r2SCAN+rVV10 with HSE06 band edges run on Hg₂GeSiAs₄ (space group I4̄), aluminum at the silicon position (Al_Si), under the most favorable growth conditions for the defect finished: formation energy for EF in the middle of the band gap = 0.49 eV
HSE06 run on Mo₃InLiO₈ (space group P3m1), tin at the indium position (Sn_In) (remark: further charges may be stable) finished: (1+/0) CTL above the VBM = 2.24 eV, (1+/0) CTL below the CBM = 0.44 eV
r2SCAN+rVV10 run on LaCa₆Te₈ (space group Fm3̄m) finished: interband part of Im ε(ω) at a photon energy of 3 eV = 5.0, interband part of Im ε(ω) at a photon energy of 5 eV = 8.3
r2SCAN run on EuMgSi (space group Pnma), 151Eu Mössbauer spectrum finished: Eu isomer shift relative to EuF₃ = -8.1 mm/s, Mössbauer quadrupole coupling of europium = 9.06 mm/s, electric field gradient (EFG) Vzz at europium nuclei = 7.21 ×10²¹ V/m², asymmetry parameter η of the Eu EFG tensor = 0.28
r2SCAN+rVV10 run on C₂₀H₂₂CuO₄ (space group P1̄) finished: opposite-spin valence band edge below the VBM = 0.09 eV, width of the fully spin-polarized energy window above the CBM = 0.38 eV
HSE06+D3(BJ) run on Sb₄Se₄BrCl₃ (space group P3m1), [11̄00] axis strained by -3.6%, remaining dimensions unchanged finished: calculated min. direct gap = 1.403 eV
r2SCAN+DMFT at 600 K run on Ir₄Mn (space group I4/m), double counting: following, kelvin: 600 finished: magnetic-ion character at the poorer band edge in DMFT, set to 0 if gapless or if a wide band determines the gap = 0.00 %
PBEsol run on AlNi₆Fe₅ (space group Immm), [001] axis strained by +1.5%, remaining dimensions unchanged finished: calculated band-gap energy = 0.00 eV
r2SCAN+rVV10 run on P42/mnm MnF2(110) on F-43m BeTe(110) finished: ideal work of separation (W_sep) = 1.13 J/m², closest atomic contact across the interface = 1.50 Å, interface dipole (ID) = -0.366 eV
r2SCAN+rVV10 shifted to the HSE06 gap run on Rb3PaU2As6 (space group C2/m) finished: long-wavelength limit of the optical refractive index n∞ = 3.15, clamped-ion dielectric permittivity ε(∞) = 9.94, index of refraction at 589 nm = 3.47, birefringence Δn at long wavelengths = 0.818, optical anisotropy Δn (589 nm) = 0.843, threshold energy for direct absorption of 1 per micrometer = 1.48 eV
r2SCAN+rVV10 shifted to the HSE06 gap run on Ag₂LiCsBr₄ (space group I222) finished: long-wavelength limit of the optical refractive index n∞ = 1.87, clamped-ion dielectric permittivity ε(∞) = 3.48, index of refraction at 589 nm = 1.92, birefringence Δn at long wavelengths = 0.089, optical anisotropy Δn (589 nm) = 0.097, Abbe number (νd) = 23
r2SCAN run on IrBi₂CaO₈ (space group Cmmm) finished: Bader volume averaged over Ca sites = 11.5 Å^3, Bader volume averaged over Bi sites = 14.8 Å^3, Bader volume averaged over Ir sites = 11.2 Å^3, Bader volume averaged over O sites = 14.0 Å^3